According to DFT (r2SCAN), Au2ZrMg (space group P6_3/mmc) has a formation energy of -0.60 eV/atom.

According to r2SCAN+rVV10, MgMoF8 (space group P2/c) has a magnetic moment of 0.00 μB/atom.

According to r2SCAN+rVV10, a tetragonal FeNi(001)/cubic CsPbF3(100) stack has a minimum distance across the interface d_min of 2.11 Å and an interface dipole potential of 1.46 eV.

According to DFT-PBEsol, SrCuGe2Si (space group I4mm) has a volume per atom of 18.7 Å³/atom.

At the DFT (r2SCAN) level, CuMg (space group R-3m) shows a mean atoms-in-molecules (AIM) charge on Mg of 1.48 e and a mean atoms-in-molecules (AIM) charge on Cu of -1.48 e.

At the r2SCAN+rVV10 and r2SCAN level, ZnCa2SbAs (space group P2_1/m) shows a Fröhlich coupling constant α for electrons of 0.857, a polaronic binding energy of a conduction electron of 22 meV, an e⁻ polaron eff. mass of 0.81 mₑ, a dimensionless Fröhlich hole–phonon coupling constant of 0.546, a binding energy E_pol of a hole polaron of 14 meV and a hole polaron effective mass of 0.23 mₑ.

According to DFT (r2SCAN), SrAl2Ge2 (space group P-3m1) has an imaginary part of the interband dielectric function at 0.5 eV of 0.57, an imaginary part of the interband dielectric function at 0.75 eV of 0.28, an imaginary part of the interband dielectric function at 1 eV of 0.68, an imaginary part of the interband dielectric function at 1.25 eV of 0.85, an imaginary part of the interband dielectric function at 1.5 eV of 4.6 and an imaginary part of the interband dielectric function at 2 eV of 9.8.

According to r2SCAN+rVV10, an orthorhombic NiSi(011)/tetragonal GeO2(101) stack, coincidence cell 2 has a minimum distance across the interface d_min of 1.62 Å and an interface dipole potential of -0.470 eV.

According to DFT (r2SCAN), Bi3PbLi3Te7 (space group R3) has a volume per atom of 31.2 Å³/atom.

According to DFT (r2SCAN), La2TiPt4Si3 (space group P-4m2) has an electronic density of states N(E_F) with SO coupling of 0.55 per eV per atom and a cohesive energy including spin-orbit coupling of 5.84 eV/atom.

At the DFT (r2SCAN) level, Rh2(SO4)3 (space group R-3) (at 600 K) shows a 50% thermal conductivity accumulation frequency of 57 cm-1.

According to r2SCAN+U, CaCoSi4O10 (space group Ccce) has a F_vib(50 K) of 92 meV atom⁻¹, a F_vib(100 K) of 91 meV atom⁻¹, a F_vib(200 K) of 83 meV atom⁻¹, a F_vib(298 K) of 69 meV atom⁻¹, a F_vib(600 K) of -5 meV atom⁻¹ and a F_vib(1000 K) of -155 meV atom⁻¹.